crystal  space group  theory  volume-normalised absorption cross-section of a small spherical particle in water over 400–700 nm [μm²/μm³]  volume-normalised absorption cross-section of a small spherical particle in water over 700–1350 nm [μm²/μm³]
orthorhombic La2Pt3Sb  Fmmm  r2SCAN meta-GGA  15  4.5
Hf3Zn2Al3  Cmcm  r2SCAN meta-GGA  16  5.3
tetragonal Hf4ZrN4  I4/m  r2SCAN meta-GGA  21  4.7
tetragonal ZnIn12Bi3  P4/mmm  r2SCAN meta-GGA  6.3  1.4
tetragonal Ba2AuGa4Ge3  P-4m2  r2SCAN meta-GGA  13  4.5
orthorhombic V12Rh3Ir  Pmmm  r2SCAN meta-GGA  10  2.5
hexagonal CaCu4Ga  P-6m2  r2SCAN meta-GGA  30  2.7
Rh3Ir2Cu  P4/mmm  r2SCAN meta-GGA  7.7  1.8
cubic HfZrRu2  Fm-3m  r2SCAN meta-GGA  10  4.7
tetragonal CeMo2Si2C  P4/mmm  r2SCAN meta-GGA  13  4.8
YZrZn  Cmcm  r2SCAN meta-GGA  14  5.4
monoclinic Ta2PdSe4S2  C2/m  r2SCAN+rVV10  9.1  5.1
tetragonal BaMgIrIn2  P4/mmm  r2SCAN meta-GGA  12  4.3
tetragonal Fe3CoAl4  P4/mmm  r2SCAN meta-GGA  15  3.7
orthorhombic Cu2PdTe4  Imma  r2SCAN meta-GGA  35  5.7
tetragonal Ba5Rh2Ag  I4/mcm  r2SCAN meta-GGA  21  7.0